- HfV₂AlIn₃ [Fmm2]: PBEsol volume 17.9 Å3/atom